Within r²SCAN, harmonic, SrNiH3 [Pm-3m, No. 221] is found to have a lowest phonon among the waves that double the cell (negative if imaginary) by r2SCAN of -114 cm⁻¹, a highest phonon at Γ without the LO shift by r2SCAN of 1056 cm⁻¹, a top of the phonon spectrum by r2SCAN of 1062 cm⁻¹ and a lowest optical phonon at Γ (negative if imaginary) by r2SCAN of 157 cm⁻¹.